1. cadmium mercury fluoride (Cd3HgF8) (Pm): r²SCAN unit-cell volume 146.8 Å³, number of atoms in the cell 12
2. magnesium carbide (Mg2C) (P-3m1): GGA-PBEsol unit-cell volume (Z = 2) 88.39 Å³, volume per atom 14.73 Å³
3. manganese germanide (Mn3Ge2) (R-3m): GGA-PBEsol unit-cell volume (hexagonal axes) 388.9 Å³, number of formula units Z 6, volume per atom 12.96 Å³
4. GdMgIn (P-62m): r²SCAN unit-cell volume (Z = 3) 233.5 Å³
5. 9R-ZnS (R3m): Stillinger-Weber (force field) unit-cell volume (hexagonal axes) 355.5 Å³, number of formula units Z 9
6. titanium gallium phosphide (Ti2GaP) (Cmcm): GGA-PBEsol unit-cell volume (16 atoms) 248.7 Å³
7. MgCu2Au8 (C2/m): r²SCAN unit-cell volume (22 atoms) 361.2 Å³, volume per atom 16.42 Å³
8. AlV(BO3)2 (R-3): r2SCAN+U unit-cell volume (hexagonal axes, 30 atoms) 253.5 Å³
9. Sn2Ge4TeSe5 (P1): SevenNet-l3i5 (machine-learned potential) unit-cell volume (12 atoms) 315.6 Å³
10. YSc2Ni9 (R-3m): r²SCAN unit-cell volume (hexagonal axes, 36 atoms) 477.4 Å³
11. Sr2Ca(BO3)2 (C2/m): r²SCAN unit-cell volume (Z = 2) 275.9 Å³
12. niobium iron germanide (Nb2FeGe2) (C2/m): r²SCAN unit-cell volume 308.4 Å³, number of atoms in the cell 20
13. lanthanum molybdenum nitride (LaMoN3) (R3c): HSE unit-cell volume (hexagonal axes) 388.2 Å³, number of formula units Z 6, volume per atom 12.94 Å³
14. strontium copper gold arsenide (Sr2Cu3AuAs4) (P-4m2): r²SCAN unit-cell volume (Z = 1) 194.4 Å³
15. scandium copper manganese germanide (ScCuMnGe2) (I-4m2): r²SCAN unit-cell volume 162.9 Å³, number of atoms in the cell 10, volume per atom 16.29 Å³
16. La2PAs (R-3m): PET-OMat-S (machine-learned potential) unit-cell volume (hexagonal axes) 344.2 Å³, number of formula units Z 3
17. CaPdAu6 (I4/mmm): r²SCAN unit-cell volume 287.8 Å³, number of atoms in the cell 16, volume per atom 17.99 Å³
18. potassium silver fluoride (KAg4F7) (Cm): r²SCAN unit-cell volume 355.4 Å³, number of formula units Z 2
19. intermetallic Nb2PtNi (P4/mmm): optB88-vdW unit-cell volume 61.83 Å³, number of formula units Z 1
20. rocksalt TiN (Fm-3m): r²SCAN unit-cell volume 76.18 Å³, number of formula units Z 4, volume per atom 9.523 Å³
21. scandium copper nickel germanide (Sc2CuNi5Ge) (Cm): GGA-PBEsol unit-cell volume (Z = 2) 237.8 Å³
22. gold gallium telluride (AuGaTe2) (I-42d): DFT-LDA unit-cell volume 466.8 Å³, number of formula units Z 4
23. Rh (I4/mmm): GGA-PBEsol unit-cell volume (2 atoms) 27.66 Å³
24. intermetallic OsIr3PtBe3 (P4mm): BEEF-vdW unit-cell volume 96.00 Å³, number of atoms in the cell 8